* ZrVO4 [Pmc21]: DFT (PBEsol) cell volume 209.1 Å³, number of atoms in the cell 12, volume per atom 17.42 Å³
* orthorhombic In2IrLa [Cmcm, #63]: OFR2 cell volume (Z = 4) 365.1 Å³
* Ba2ZnIn3 [Cm]: DFT (PBEsol) cell volume V 354.6 Å³, number of atoms in the cell 12
* orthorhombic Ca2Ge [Pnma, #62]: DFT (r2SCAN) cell volume V (12 atoms) 334.4 Å³
* rhombohedral CsGeCl3: r²SCAN+rVV10 cell volume V (hexagonal axes, Z = 3) 461.6 Å³, volume per atom 30.77 Å³
* trigonal Hf3SSe2Te3 [P3m1, #156]: HSE06+D3(BJ) cell volume V (9 atoms) 228.4 Å³
* monoclinic TiZrK4O6 [Cm, #8]: DFT (r2SCAN) cell volume 405.1 Å³, number of formula units Z 2
* hexagonal InY2 [P63/mmc, #194]: DFT (r2SCAN) conventional cell volume 170.5 Å³, number of formula units Z 2, volume per atom 28.42 Å³
* rhombohedral HfSiCSn [R3m, #160]: rev-vdW-DF2 volume of the conventional unit cell (hexagonal axes, Z = 3) 212.4 Å³
* orthorhombic Al5Ni6Si [Cmmm, #65]: HSEsol unit cell volume (24 atoms) 271.9 Å³
* tetragonal GeBiGaTe4 [I-4m2, #119]: PET-OMat-S (machine-learned potential) unit cell volume 448.1 Å³, number of formula units Z 2, volume per atom 32.00 Å³
* orthorhombic Pb2Ba [Pnma, #62]: B3LYP volume of the conventional unit cell 1011 Å³, number of atoms in the cell 24